Calculated properties

compound & symmetry & method & result \\
\hline
tetragonal Sr$_2$AuGa$_3$Sn$_4$ & P-4m2, #115 & r2SCAN meta-GGA & volume of the unit cell 259.7 Å³; number of atoms in the cell 10 \\
CoAl$_2$O$_4$ spinel & - & r2SCAN meta-GGA & volume of the unit cell (Z = 8) 530.3 Å³ \\
monoclinic Ag$_{10}$CdSb & C2/m, #12 & r2SCAN meta-GGA & volume of the unit cell (Z = 4) 881.3 Å³; volume per atom 18.36 Å³ \\
matlockite-type BaFI & - & PET-OMat-S+D3(BJ) (machine-learned potential) & volume of the unit cell 173.6 Å³; number of atoms in the cell 6; volume per atom 28.93 Å³ \\
tetragonal LaNi$_2$Si$_2$O & I4/mmm, #139 & r2SCAN meta-GGA & volume of the unit cell (12 atoms) 174.1 Å³; volume per atom 14.51 Å³ \\
monoclinic Cu$_2$GaSeS$_2$ & Cc, #9 & r2SCAN meta-GGA & volume of the unit cell 459.8 Å³; number of formula units Z 4 \\
orthorhombic V$_5$Al & Cmmm, #65 & DFT (PBEsol) & volume of the unit cell (Z = 2) 159.5 Å³; volume per atom 13.29 Å³ \\
monoclinic MgZnO$_2$ & C2/m, #12 & rigid-ion Morse (force field) & volume of the unit cell 396.0 Å³; number of formula units Z 8; volume per atom 12.37 Å³ \\
Ti3Ru2In3 & P-62m & DFT (PBEsol) & volume of the unit cell (Z = 1) 137.6 Å³ \\
tetragonal Rb$_5$AuI$_4$ & I4/mmm, #139 & AM05 & volume of the unit cell 1009 Å³; number of formula units Z 2 \\
cubic YPb$_3$ & Pm-3m, #221 & DFT (PBEsol) & volume of the unit cell 111.1 Å³; number of atoms in the cell 4; volume per atom 27.77 Å³ \\
monoclinic ScCu$_2$InO$_4$ & C2/m, #12 & r2SCAN meta-GGA & volume of the unit cell (16 atoms) 213.3 Å³ \\
C15H14N2O4 & C2/c & r2SCAN+rVV10 & volume of the unit cell 1271 Å³; number of formula units Z 4 \\
triclinic Mg$_4$Co$_8$Si$_{16}$O$_{39}$(OCN)F$_9$ & P1, #1 & r2SCAN+U+rVV10 & volume of the unit cell (Z = 1) 925.9 Å³; volume per atom 11.72 Å³ \\
triclinic CaSbO$_4$ & P-1, #2 & MACE-MPA-0 (machine-learned potential) & volume of the unit cell 177.0 Å³; number of atoms in the cell 12 \\
trigonal Ca$_2$MgO$_3$ & P-3m1, #164 & WC & volume of the unit cell (Z = 1) 72.71 Å³ \\
Rb2PbUO6 & Fm-3m & HSE06 hybrid DFT & volume of the unit cell 616.8 Å³; number of formula units Z 4 \\
triclinic C$_{29}$H$_4$ & P-1, #2 & r2SCAN+rVV10 & volume of the unit cell 541.9 Å³; number of atoms in the cell 66; volume per atom 8.210 Å³ \\
orthorhombic CoOsBe$_4$ & Imm2, #44 & r2SCAN meta-GGA & volume of the unit cell 328.7 Å³; number of formula units Z 6 \\
In2Te3 & Cc & r2SCAN+rVV10 & volume of the unit cell 722.8 Å³; number of atoms in the cell 20; volume per atom 36.14 Å³ \\
cubic YTiPtPd & F-43m, #216 & BLYP & volume of the unit cell 312.2 Å³; number of formula units Z 4 \\
SnCuS2 & P4mm & rev-vdW-DF2 & volume of the unit cell 80.66 Å³; number of formula units Z 1; volume per atom 20.16 Å³ \\
orthorhombic HfPtSi & Pnma, #62 & PET-OMat-S+D3(BJ) (machine-learned potential) & volume of the unit cell 188.5 Å³; number of atoms in the cell 12 \\
monoclinic Ba$_4$Si$_3$Br$_2$ & P2$_1$/c, #14 & r2SCAN+rVV10 & volume of the unit cell (36 atoms) 1145 Å³; volume per atom 31.80 Å³ \\
tetragonal CsRbGeCl$_4$ & I4mm, #107 & r2SCAN meta-GGA & volume of the unit cell (14 atoms) 461.3 Å³; volume per atom 32.95 Å³ \\
orthorhombic Ta$_2$O$_5$ & Pbam, #55 & DFT (PBE) & volume of the unit cell 251.4 Å³; number of formula units Z 2; volume per atom 17.95 Å³ \\
cubic BaSrTbTaO$_6$ & F-43m, #216 & DFT (PBE) & volume of the unit cell (Z = 4) 615.3 Å³ \\
cubic ordered Sn$_{0.625}$Si$_{0.375}$ & P-43m, #215 & MACE-MPA-0 (machine-learned potential) & volume of the unit cell (8 atoms) 232.6 Å³ \\
tetragonal MnCo$_2$Pt & P4/mmm, #123 & HSE06 hybrid DFT & volume of the unit cell 54.91 Å³; number of atoms in the cell 4 \\
rhombohedral PbF$_3$ & R-3, #148 & r2SCAN+rVV10 & volume of the unit cell (hexagonal axes, 24 atoms) 323.5 Å³ \\
hexagonal Zn$_2$Mn$_3$O$_8$ & P6$_3$mc, #186 & r2SCAN+U & volume of the unit cell (Z = 2) 264.9 Å³; volume per atom 10.19 Å³ \\
cubic MnCoNiGe & F-43m, #216 & r2SCAN meta-GGA & volume of the unit cell 193.3 Å³; number of formula units Z 4; volume per atom 12.08 Å³ \\